Calculated properties

Crystal, Space group, Theory, n(Ag 4d) per atom summed over filled states, Barycentre of the filled part of the Ag 4d band referenced to the valence band edge E_v [eV], n(U 6d) per atom summed over filled states, n(U 5f) per atom summed over filled states, Barycentre of the filled part of the U 5f band referenced to the valence band edge E_v [eV], n(Cl 3p) per atom summed over filled states
Li2AgUCl8, P-1, r²SCAN+U, 9.9, -1.68, 2.4, 2.6, -2.12, 5.4